Computed values

With r²SCAN, we obtain for an Os substitutional on Hf in amorphous O0.6667Hf0.3333 (average over sites) (remark: the same calculation in HSE06 failed its lab check; a learned potential made the glass) a transition level above valence band (+2/+1) of 1.08 eV, a transition level above valence band (+1/0) of 2.08 eV, a transition level above valence band (0/-1) of 2.74 eV and a transition level above valence band (-1/-2) of 3.19 eV. Calculations on a Sn substitutional on Ga in alpha′-gallium(III) sulfide (Cc) (position 4a, x/a = 0, y/b = 0.07, z/c = 0) with r2SCAN with HSE06 band edges yield a transition level above valence band (+1/0) of 1.75 eV, a transition level below conduction band (+1/0) of 1.20 eV, a transition level above valence band (0/-1) of 1.94 eV and a transition level below conduction band (0/-1) of 1.00 eV. With HSE06, we obtain for Sr vacancy in Sr2Al6O11 (Pnnm) (site 4g at 0.04 0.15 0) (remark: further charges may be stable) a transition level above valence band (-1/-2) of 0.88 eV and a transition level below conduction band (-1/-2) of 5.07 eV. Calculations on W vacancy in Ag2W2O7 (P-1) (site 2i at 0.23 0.25 0.72) with r2SCAN with HSE06 band edges yield a transition level above valence band (-1/-2) of 0.74 eV, a transition level below conduction band (-1/-2) of 2.12 eV, a transition level above valence band (-2/-3) of 2.51 eV, a transition level below conduction band (-2/-3) of 0.34 eV, a transition level above valence band (-5/-6) of 2.69 eV and a transition level below conduction band (-5/-6) of 0.17 eV. Calculations on F on O's site in KNaSmTaO5 (P4/nmm) (site 8j at 0.02 0.02 0.67) with DD-RSH-CAM (remark: further charges may be stable; 4f levels left out) yield a transition level above valence band (+1/0) of 6.11 eV, a transition level below conduction band (+1/0) of 0.80 eV, a transition level above valence band (0/-1) of 6.49 eV and a transition level below conduction band (0/-1) of 0.42 eV. Calculations on a Te antisite on the Zn site in cubic ordered ZnTe0.25Se0.75 (P-43m) with HSE06 yield a transition level above valence band (-1/-2) of 1.86 eV and a transition level below conduction band (-1/-2) of 0.27 eV. With r2SCAN with HSE06 band edges, we obtain for an O substitutional on Br in monoclinic CdBiS2Br (C2/m) a transition level above valence band (+1/-1) of 0.94 eV and a transition level below conduction band (+1/-1) of 1.64 eV. Calculations on the S vacancy in monoclinic In5Bi3S12 (C2/m) (Wyck. 4i, x/a = 0.19, y/b = 0, z/c = 0.35) with r2SCAN with HSE06 band edges (remark: further charges may be stable) yield a transition level above valence band (+2/0) of 1.60 eV and a transition level below conduction band (+2/0) of 0.49 eV. With r2SCAN with HSE06 band edges, we obtain for a Sn substitutional on Bi in trigonal BiB2O4F (P3_2) a transition level above valence band (+1/-1) of 2.81 eV and a transition level below conduction band (+1/-1) of 3.14 eV. With r2SCAN+rVV10 with HSE06 band edges, we obtain for the Al vacancy in tetragonal Al2BaTe4 (P4/nbm) (crystallographic site 2d, (x, y, z) = (0.75, 0.25, 0.5)) a transition level above valence band (+1/0) of 0.80 eV, a transition level below conduction band (+1/0) of 1.45 eV, a transition level above valence band (0/-1) of 1.11 eV, a transition level below conduction band (0/-1) of 1.14 eV, a transition level above valence band (-2/-3) of 1.92 eV and a transition level below conduction band (-2/-3) of 0.33 eV. Calculations on a F substitutional on Te in monoclinic CdAg2SiTeSe3 (Cm) with HSE06 yield a transition level above valence band (+1/0) of 1.19 eV and a transition level below conduction band (+1/0) of 0.02 eV. Calculations on a C substitutional on P in monoclinic Al2Ca3P4 (C2/c) (8f site, fractional coordinates 0.16, 0.09, 0.94) with HSE06 yield a transition level above valence band (0/-1) of 0.28 eV and a transition level below conduction band (0/-1) of 1.65 eV. With DD-RSH-CAM, we obtain for a La antisite on the Zn site in orthorhombic Zn3LaAs3 (Pnma) (4c site (0.05, 0.25, 0.77)) (remark: further charges may be stable) a transition level above valence band (+1/0) of 0.32 eV and a transition level below conduction band (+1/0) of 0.00 eV. Calculations on F on O's site in SrTiSiO5 (C2/c) (site 4e at 0 0.06 0.25) with r2SCAN with HSE06 band edges (remark: further charges may be stable; Its formation energy is below zero at every Fermi level, so either the crystal takes up this defect in bulk, or a competing phase that would limit it isn't listed) yield a transition level above valence band (+1/0) of 3.70 eV and a transition level below conduction band (+1/0) of 0.82 eV. Calculations on a C substitutional on As in tetragonal ZnYAsO (P4/nmm) with DD-RSH-CAM yield a transition level above valence band (0/-1) of 0.00 eV and a transition level below conduction band (0/-1) of 1.86 eV. Calculations on a C substitutional on O in beta-strontium orthosilicate (atomic position 4e: 0.35, 0.23, 0.82) with HSE06 (remark: further charges may be stable) yield a transition level above valence band (+4/+2) of 2.22 eV, a transition level below conduction band (+4/+2) of 4.12 eV, a transition level above valence band (+2/0) of 2.55 eV, a transition level below conduction band (+2/0) of 3.79 eV, a transition level above valence band (0/-1) of 3.54 eV and a transition level below conduction band (0/-1) of 2.80 eV. With r2SCAN with HSE06 band edges, we obtain for a Fe substitutional on Y in X1-yttrium orthosilicate (atomic position 4e: 0.03, 0.13, 0.23) a transition level above valence band (0/-1) of 3.41 eV, a transition level below conduction band (0/-1) of 3.11 eV, a transition level above valence band (-1/-2) of 5.52 eV, a transition level below conduction band (-1/-2) of 1.00 eV and a transition level above valence band (-2/-3) of 6.42 eV. With DD-RSH-CAM, we obtain for a Mg antisite on the Ru site in hexagonal RuMg2LiH7 (P6_3/mmc) a transition level above valence band (+2/0) of 3.63 eV and a transition level below conduction band (+2/0) of 2.42 eV. Calculations on a Cl substitutional on O in tetragonal ordered Ba0.8Sr0.2O (I4/m) (2b position, fractional coordinates 0, 0, 0.5) with r2SCAN with HSE06 band edges (remark: further charges may be stable) yield a transition level above valence band (+1/0) of 3.49 eV and a transition level below conduction band (+1/0) of 0.00 eV. With r2SCAN with HSE06 band edges, we obtain for O vacancy in cristobalite-type BPO4 (I-4) (remark: further charges may be stable) a transition level above valence band (+2/+1) of 2.28 eV, a transition level below conduction band (+2/+1) of 7.24 eV, a transition level above valence band (+1/0) of 2.83 eV and a transition level below conduction band (+1/0) of 6.69 eV. With HSE06, we obtain for an interstitial H atom in monoclinic Al2GaN3 (Cc) a transition level above valence band (+1/-1) of 3.00 eV and a transition level below conduction band (+1/-1) of 1.56 eV. Calculations on F vacancy in MgGaF5 (C2221) (site 8c at 0.2 0.1 1.0) with HSE06 (remark: further charges may be stable) yield a transition level above valence band (+1/0) of 6.39 eV, a transition level below conduction band (+1/0) of 1.94 eV, a transition level above valence band (0/-1) of 6.44 eV and a transition level below conduction band (0/-1) of 1.89 eV. Calculations on Ge on Ga's site next to interstitial F in wurtzite GaN (P63mc) with r²SCAN yield a transition level above valence band (+2/0) of -0.40 eV. With r2SCAN+rVV10 with HSE06 band edges, we obtain for a N substitutional on Te in hexagonal W3Te2Se4 (P-6m2) a transition level above valence band (0/-1) of 0.71 eV and a transition level below conduction band (0/-1) of 0.38 eV. With HSE06, we obtain for Ti on Nb's site in Sr4Nb2O9 (P63/m) a transition level above valence band (+1/-1) of 1.47 eV and a transition level below conduction band (+1/-1) of 3.95 eV. Calculations on the Ge vacancy next to a P substitutional on Si in zincblende Si0.5Ge0.5 (ordered alloy phase) with HSE06 (remark: P_Si–v_Ge(+1) can rearrange into a lower defect; P_Si–v_Ge(0) can rearrange into a lower defect; at or just beyond a band edge in HSE06) yield a transition level above valence band (+1/0) of 0.00 eV and a transition level below conduction band (+1/0) of 1.10 eV. Calculations on the S vacancy in orthorhombic SrIn2S4 (strontium indium sulfide) (Fddd) (32h position, fractional coordinates 0.0, 0.09, 0.5) with DD-RSH-CAM (remark: further charges may be stable) yield a transition level above valence band (+2/0) of 2.04 eV, a transition level below conduction band (+2/0) of 1.79 eV, a transition level above valence band (0/-1) of 3.54 eV, a transition level below conduction band (0/-1) of 0.29 eV, a transition level above valence band (-1/-2) of 3.77 eV and a transition level below conduction band (-1/-2) of 0.05 eV. Calculations on the Te vacancy in monoclinic Te2O5 (ditellurium pentoxide) (P2_1) (position 2a, x/a = 0.14, y/b = 0, z/c = 0.38) with r2SCAN with HSE06 band edges (remark: further charges may be stable) yield a transition level above valence band (+2/+1) of 1.50 eV, a transition level below conduction band (+2/+1) of 1.67 eV, a transition level above valence band (+1/0) of 1.72 eV, a transition level below conduction band (+1/0) of 1.45 eV, a transition level above valence band (0/-2) of 2.08 eV and a transition level below conduction band (0/-2) of 1.08 eV. Calculations on a S substitutional on O in tetragonal SrTe3O8 (P4_2/m) (8k position, fractional coordinates 0.19, 0.59, 0.19) with HSE06 yield a transition level above valence band (+4/0) of 1.13 eV and a transition level below conduction band (+4/0) of 2.59 eV. Calculations on a Ti substitutional on Zr next to a C substitutional on O in baddeleyite (zirconia) with HSE06 yield a transition level above valence band (+4/+2) of 2.54 eV, a transition level below conduction band (+4/+2) of 2.67 eV, a transition level above valence band (+2/-2) of 3.20 eV and a transition level below conduction band (+2/-2) of 2.01 eV. With HSE06, we obtain for a B substitutional on Mg next to a B substitutional on Mg in MgO (magnesium oxide) a transition level above valence band (+2/0) of 3.72 eV, a transition level below conduction band (+2/0) of 2.82 eV, a transition level above valence band (0/-1) of 6.30 eV and a transition level below conduction band (0/-1) of 0.24 eV. Calculations on the Cl vacancy in triclinic TaI2Cl3 (P-1) (Wyck. 2i, x/a = 0.27, y/b = 0.0, z/c = 0.25) with DD-RSH-CAM (remark: further charges may be stable) yield a transition level above valence band (+1/0) of 1.89 eV and a transition level below conduction band (+1/0) of 1.44 eV.